{"formula": "YBiS", "sg": "P4/nmm", "xc": "r²SCAN+rVV10", "Y 4d PDOS at EF (states/eV/Y atom)": 0.14, "Bi 6s PDOS at EF (states/eV/Bi atom)": 0.046, "Bi 6p PDOS at EF (states/eV/Bi atom)": 0.64, "S 3p PDOS at EF (states/eV/S atom)": 0.035}
{"formula": "Sr2AlSn2", "sg": "Ibam, orthorhombic", "xc": "r²SCAN", "interband ε2 at 3 eV": 13, "interband ε2 at 5 eV": 5.7}
{"formula": "AgCuCdGeS4", "sg": "I-4, tetragonal", "case": "on the lattice of AgCuCdSiS4", "xc": "HISS+SOC", "theoretical E_gap [eV]": 2.11}
{"formula": "LaIrZn11", "sg": "C2/m, monoclinic", "xc": "r²SCAN", "formation energy [eV/atom]": -0.27}
{"formula": "Gd3WO6Cl3", "sg": "P63/m", "xc": "r²SCAN", "remark": "without LO-TO splitting", "top zone-centre optical mode [1/cm]": 796}
{"formula": "Na2Ca3US6", "sg": "C2/m", "xc": "r²SCAN", "formation energy [eV/atom]": -2.07}
{"formula": "C10H17NO3S", "sg": "P-1", "xc": "HSE", "theoretical E_gap [eV]": 5.16}
{"formula": "CsBe2GaCl6", "sg": "C2/c, monoclinic", "xc": "r²SCAN+rVV10", "distance to the convex hull [meV per atom]": 123, "cohesive energy [eV/atom]": 3.56, "ρ_calc [g/cc]": 2.41}
{"formula": "Zr2HfGeO8", "sg": "I-4", "xc": "r²SCAN", "volume per atom [Å³ per atom]": 10.9}
{"formula": "ZrRuPdGa", "sg": "I-4m2, tetragonal", "xc": "r²SCAN", "density of states at the Fermi level [per eV per atom]": 0.27}
{"formula": "ullmannite-type BiIrS", "xc": "r²SCAN+rVV10", "compression modulus [GPa]": 144}
{"formula": "La2Mg4PdCu", "sg": "Amm2, orthorhombic", "xc": "r²SCAN", "spectral width of the indefinite-permittivity range [eV]": 0.00, "average interband dielectric loss factor ε″ over the 800–2500 nm band": 39}
{"formula": "K3Mg2PuCl9", "sg": "C2/m", "xc": "r²SCAN+rVV10", "μ0M [T]": 0.17}
{"formula": "Ba2IrPtGe", "sg": "P4/nmm, tetragonal", "xc": "r²SCAN", "theoretical SOC-corrected band gap [eV]": 0.00}
{"formula": "Ta2MoS2Se4", "sg": "P3m1, trigonal", "xc": "r²SCAN+D3(BJ)", "formation energy [eV/atom]": -0.91}
{"formula": "K2Ag2ThS4", "sg": "C2/m, monoclinic", "xc": "mTASK", "theoretical minimum direct band gap [eV]": 2.832}
{"formula": "Rh5PdZn6", "sg": "Cmmm, orthorhombic", "xc": "r²SCAN", "maximum ρλ over the transport axes [×10⁻¹⁶ Ω m²]": 10.3}
{"formula": "Ba2Cu4Te4O11Cl4", "sg": "P-1", "xc": "r²SCAN+U", "minimum Te–O interatomic distance [Å]": 1.88, "minimum Cu–O interatomic distance [Å]": 1.96, "minimum Cu–Cl interatomic distance [Å]": 2.22, "minimum Ba–O interatomic distance [Å]": 2.86}
{"formula": "Rb2BaCr2O8", "sg": "R-3m", "case": "O vacancy", "xc": "HSE", "remark": "further charges may be stable", "ε(2+/1+) − Ev [eV]": 2.78, "Ec − ε(2+/1+) [eV]": 1.69, "ε(1+/0) − Ev [eV]": 3.26, "Ec − ε(1+/0) [eV]": 1.20}
{"formula": "Zr2NbSe6", "sg": "C2/m, monoclinic", "xc": "r²SCAN+rVV10", "single-crystal elastic constant C46 [GPa]": 18.7}
{"formula": "Ti3VN3 (101) surface", "sg": "Cm, monoclinic", "xc": "GGA-PBEsol", "surface energy γ [J m-2]": 1.96}
{"formula": "Hg2SO4", "sg": "P2/c, monoclinic", "xc": "rev-vdW-DF2", "conduction-band effective mass [m₀]": 0.37}
{"formula": "TiTaCN", "sg": "P4/mmm, tetragonal", "xc": "r²SCAN", "rigidity modulus [GPa]": 216, "modulus of elasticity [GPa]": 528}
{"formula": "MgHfNi2", "sg": "P4/mmm, tetragonal", "xc": "r²SCAN", "real part of the dielectric constant at a wavelength of 633 nm": -0.25, "imaginary part of the dielectric function at 633 nm": 11}
{"formula": "Ni5Pt7", "sg": "C2/m, monoclinic", "xc": "r²SCAN", "plasma frequency [eV]": 4.61, "√⟨v_F²⟩ [×10⁵ m/s]": 3.55, "ρλ [×10⁻¹⁶ Ω m²]": 10.2, "minimum unscreened plasma frequency [eV]": 4.09, "maximum Drude plasma frequency [eV]": 5.02, "electrical resistivity times electron mean free path (ρ·λ) for transport along the best axis [×10⁻¹⁶ Ω m²]": 9.53}
{"formula": "alpha-BaTi(PO4)2", "case": "hole carriers", "xc": "HSE06 + SOC", "Seebeck coefficient S at T = 900 K and doping concentration 1e+18 cm⁻³ [μV K⁻¹]": 802, "Seebeck coefficient S at T = 900 K and doping concentration 1e+19 cm⁻³ [μV K⁻¹]": 604, "Seebeck coefficient S at T = 900 K and doping concentration 1e+20 cm⁻³ [μV K⁻¹]": 406, "Seebeck coefficient S at T = 900 K and doping concentration 1e+21 cm⁻³ [μV K⁻¹]": 210}
{"formula": "TbIG (Tb3Fe5O12)", "xc": "r²SCAN+U, Reuss's bound at 300 K", "compression modulus [GPa]": 161}
{"formula": "Cu2PtIn", "sg": "P4/mmm, tetragonal", "xc": "r²SCAN", "compression modulus [GPa]": 158}
{"formula": "BiPaO4", "sg": "I4_1/amd, tetragonal", "xc": "r²SCAN", "average Bader volume per Bi atom [Å3]": 16.2, "average Bader volume per Pa atom [Å3]": 15.3, "average Bader volume per O atom [Å3]": 12.6}
{"formula": "Ca2VO4", "sg": "I-42d, tetragonal", "xc": "r²SCAN+U", "separation of the two highest valence bands in the VBM spin channel [eV]": 2.71}
{"formula": "GaSn2Bi", "sg": "R3m, rhombohedral", "xc": "r²SCAN+rVV10", "Ga 4s PDOS at EF (states/eV/Ga atom)": 0.061, "Ga 4p PDOS at EF (states/eV/Ga atom)": 0.30, "Sn 5s PDOS at EF (states/eV/Sn atom)": 0.068, "Sn 5p PDOS at EF (states/eV/Sn atom)": 0.35, "Bi 6s PDOS at EF (states/eV/Bi atom)": 0.039, "Bi 6p PDOS at EF (states/eV/Bi atom)": 0.44}
{"formula": "SiGeS4", "sg": "P-3m1, trigonal", "case": "1 + 1 superlattice", "xc": "DFT-LDA", "formation energy [eV/atom]": -0.55}